Formula & Space group & Method & Maximum altermagnetic spin splitting [eV] & Average AM spin splitting [eV] & Energy of the lowest non-altermagnetic order relative to the lowest altermagnetic order [meV per magnetic atom] \\
\hline
CuFe2O2F4 & P42/mnm & r2SCAN+U+rVV10 & 0.46 & 0.091 & 13.9 \\
tetragonal NiUO4 & I4_1md & r2SCAN+U & 0.41 & 0.058 & 0.3 \\
hexagonal FeF3 & P6_322 & r2SCAN+U & 0.29 & 0.037 & 37.1 \\